Formula, Symmetry, Case, Method, Result
Nb12InPbSi4C6, P-6, -, DFT-r2SCAN, formation energy -0.5 eV/atom
orthorhombic MgCdHgS3, "Imm2, No. 44", -, PET-OMat-S (machine-learned potential), volume 25 Å³/atom
monoclinic KUTiO5, "C2/c, No. 15", -, r²SCAN+U, field gradient Vzz (K) 2.91 ×10²¹ V/m²; field gradient's asymmetry (K) 0.55; quadrupole coupling size (K) 4.25 MHz; highest NQR line (K) 2.23 MHz; field gradient Vzz (Ti) -1.70 ×10²¹ V/m²; field gradient's asymmetry (Ti) 0.55
monoclinic Na2CaNpSe4, "P2/m, No. 10", 237Np Mössbauer parameters, r²SCAN+rVV10, isomer shift against NpAl2 (Np) 0.00 mm/s
tetragonal RhPdZn6, "P4/mmm, No. 123", -, DFT-r2SCAN, calculated band gap 0.0 eV
orthorhombic NbBi, "Pmma, No. 51", -, r²SCAN+rVV10, unscreened plasma energy of free electrons 3.77 eV; least unscreened plasma energy over polarisations 2.83 eV; lowest plasmon 18.01 eV; sunlight absorbed by an opaque piece 44 %; daylight through a 10 nm film 18 %; width of hyperbolic range 0.00 eV
MnAlCr2Se6, R3, at 600 K, DFT-r2SCAN, frequency below which heat is carried in 100 nm grains (50%) 61 cm-1; frequency below which heat is carried in 100 nm grains (90%) 122 cm-1
rhombohedral SbAsP2, "R3m, No. 160", -, r²SCAN+rVV10, nearest neighbours (As–P) 2.44 Å; nearest neighbours (Sb–P) 2.56 Å